Calculated properties

cubic SrF2 (Fm-3m) by r2SCAN0 -> formation enthalpy -4.32 eV atom⁻¹; vs experimental value: formation enthalpy = -1216.3 kJ/mol (298 K)
tetragonal Zr4Ag (I4/mmm, no. 139) by BLYP -> formation enthalpy -0.06 eV atom⁻¹